Simulation summary

[DFT-r2SCAN] Sr2Pb2HoCu3O8 (P4/mmm): electron effective mass in the ab plane = 0.70 mₑ, electron mass parallel to the c-axis = 3.1 mₑ
[r2SCAN with HSE06 band edges] ordered Ga1.75Al0.25O3 (P-1), oxygen self-interstitial (O_i) (remark: further charges may be stable): 0–0 transition energy for hole capture starting from charge state -2 = 3.10 eV, relaxation energy for hole capture in charge state -2 = 1.44 eV, average phonon energy for hole capture in charge state -2 = 46 meV, lower limit on the Huang–Rhys factor for hole capture by a center of charge -2 = 31.5, classical barrier for nonradiative hole capture in charge state -2 = 0.48 eV, peak photon energy emitted if hole capture by the -2 charge state is radiative = 1.66 eV
[r2SCAN+rVV10 with HSE06 band edges] BaSrTi2O6(100) [perovskite (110)]/GaAs(110) junction: ΔE_v (film relative to the substrate) = -3.36 eV, ΔE_c (film relative to the substrate) = -1.36 eV
[DFT-r2SCAN] V0.5Sc0.5B2 (P6/mmm), random alloy: E_f = -0.85 eV per atom
[DFT-r2SCAN] La2SbS5Br (Pnma), 121Sb Mössbauer effect: Sb isomer shift relative to InSb = -4.21 mm/s, Sb Mössbauer quadrupole coupling constant e²qQ = 12.27 mm/s, principal EFG component V_zz at the Sb site = -28.0 ×10²¹ V/m², η_Q(Sb) = 0.77
[r2SCAN+D3(BJ)] white P (P-1), pressurized to 0.5 GPa: longest P bond length in the first coordination shell = 2.195 Å, (V − V_0)/V_0 = -4.281 %
[DFT-r2SCAN] Mn3FeCo4 (P4/mmm): cell volume per atom = 11.5 Å3/atom
[r2SCAN+rVV10] Ag8Hg16In7TcSe32 (P1): bulk modulus B = 40 GPa
[r2SCAN+rVV10] TlPdSe (C2/m): average Bader charge of Tl = 0.42 e, average Bader charge of Pd = -0.01 e, average Bader charge of Se = -0.41 e
[DFT-r2SCAN] LaCu2GeN (Cmcm): Ge 4s electron count per atom (filled states) = 1.5, band center ε_4s − E_F of occupied Ge states = -9.03 eV, Ge 4p electron count per atom (filled states) = 3.2, band center ε_4p − E_F of occupied Ge states = -3.12 eV, N 2p electron count per atom (filled states) = 4.1, band center ε_2p − E_F of occupied N states = -2.79 eV
[DFT-HSE06] Ca2MnAlSe5 (Cmc21): theoretical bandgap E_g for a single spin orientation = 2.80 eV
[DFT-r2SCAN] MnGa (I4_1/amd): maximum atomic magnetic moment μ_max = 3.31 μB, saturation magnetization = 1.29 T, modulus of the electron spin polarization P(E_F) = 35 %, min(E_non-FM) − E_FM = 46.9 meV per magnetic atom [expt.: MnGa (L1_0, P4/mmm): saturation magnetisation = 0.78 T]
[PBEsol+DMFT] HfFeNiSi2 (I-4m2), (100) surface, 3.7 Å film: largest local d moment surviving at long times in the paramagnet = 0.618 μB, maximum equal-time d-shell moment = 1.817 μB, quasiparticle mass renormalisation = 1.516
[r2SCAN+U] Mn7Fe(PO4)12 (P1): average Bader charge of Mn = 2.17 e, average Bader charge of Fe = 2.10 e, average Bader charge of P = 3.90 e, average Bader charge of O = -1.33 e
[WC] TaVGa2 (Amm2): N(E) within ~0.2 eV of E_F = 0.354 states/eV per atom, average Fermi velocity = 3.486 10⁵ m/s
[DFT-r2SCAN] 211 MAX phase Hf2AlC: E_f = -0.77 eV per atom
[DFT-r2SCAN] YMg6Zn6 (Immm): elastic constant C44 = 40.2 GPa, elastic constant C55 = 47.6 GPa, elastic constant C66 = 47.7 GPa
[DFT-HSE06] BaPdAs (P-6m2): lowest zone-centre optic mode frequency (negative when imaginary) = 85.09 cm-1
[r2SCAN+rVV10 with HSE06 band edges] rock-salt rubidium hydride (Fm-3m), K substitutional on Rb, in equilibrium with the competing phases the host would decompose into (remark: further charges may be stable): formation energy at the VBM for charge state +2 = -2.19 eV, formation energy at the VBM for charge state 0 = 0.02 eV
[perturbation theory (r2SCAN)] MgBeSi2As4 (I-4): ion-clamped dielectric constant passed to AMSET = 9.4
[r2SCAN+rVV10 with HSE06 band edges] PbSb2O6(11-20)/MnO2(101) junction: ΔE_v (film relative to the substrate) = 0.35 eV, ΔE_c (film relative to the substrate) = 1.79 eV
[r2SCAN+rVV10] tetragonal TlInTe2: E(VB) − E(VB−1) = 0.52 eV
[DFT-r2SCAN] Rb4CePa3O12 (Im-3m): ε_2 at 0.5 eV excluding the intraband (Drude) term = 0.32, ε_2 at 0.75 eV excluding the intraband (Drude) term = 0.12, ε_2 at 1 eV excluding the intraband (Drude) term = 0.12, ε_2 at 1.25 eV excluding the intraband (Drude) term = 0.13, ε_2 at 1.5 eV excluding the intraband (Drude) term = 0.79, ε_2 at 2 eV excluding the intraband (Drude) term = 0.18
[PBE0@PBE] RbKBrI (P4/mmm): theoretical minimum direct band gap = 5.885 eV